Task: estimate the PET-OMat-S (machine-learned potential) result for BaAgSb in P63/mmc.
Answer: unit-cell volume (Z = 2) 195.0 Å³ and volume per atom 32.50 Å³

Task: estimate the GGA-PBEsol result for BaCa3O4 in Cmmm.
Answer: unit-cell volume (16 atoms) 246.3 Å³ and volume per atom 15.40 Å³

Q: What does GGA-PBEsol give for MgAl2HfO6 in P-3m1?
A: The unit-cell volume is 105.0 Å³ and the number of atoms in the cell is 10.

Task: estimate the CHGNet 0.3.0+D3(BJ) (machine-learned potential) result for P2O3 in Fd-3m.
Answer: unit-cell volume 1423 Å³ and number of formula units Z 16